Simulation summary

| Formula | Space group | Theory | Theoretical minimum direct energy gap [eV] | Bandgap calculated with spin–orbit coupling (SOC) [eV] | Theoretical SOC-corrected minimum direct gap [eV] |
|---|---|---|---|---|---|
| TlAcOBr2 | P4/nmm | HSE06 | 2.94 | 2.73 | 2.91 |